DFT results

Calculations on P63/mmc MoS2(0001) on P212121 BaSiO3(001) with r2SCAN+rVV10 yield a separation work of 0.341 J/m2, a minimum interfacial distance of 3.08 Å and an interface dipole of 0.512 eV. Calculations on LuPtSn (P-62m) with r2SCAN yield an interband ε2 averaged over 800–2500 nm of 17. Calculations on K4P2S6 (P21/c) with r2SCAN+rVV10 yield a ratio of bulk modulus to shear modulus of 1.78, a longitudinal sound velocity of 3.83 km/s, a transverse sound velocity of 2.17 km/s, a mean sound velocity vm of 2.42 km/s, a Debye temperature TD of 240 K and a κph,min of 0.51 W m⁻¹ K⁻¹. With r2SCAN, we obtain for GaLa3N (Pm-3m) a total magnetic moment per atom of 0.0 Bohr magnetons per atom. Calculations on TiMnGa5 (P4/mmm) with r2SCAN yield an average Ti Bader charge of 1.21 e, an average Mn Bader charge of 0.20 e and an average Ga Bader charge of -0.28 e. With r2SCAN+U+rVV10, we obtain for AuCrF7 (P1) an E_form of -1.9 eV atom⁻¹. Calculations on CaF6Pd2 (C2/c) with r2SCAN yield a Pd 4d PDOS per atom integrated over occupied states of 8.4, a barycentre of the filled part of the Pd 4d band referenced to the valence band edge Ev of -1.83 eV, a F 2p PDOS per atom integrated over occupied states of 5.6 and a barycentre of the filled part of the F 2p band referenced to the valence band edge Ev of -4.81 eV. Calculations on Fe4BeGeB2 (I4/mcm) with r2SCAN yield an E_form of -0.2 eV atom⁻¹.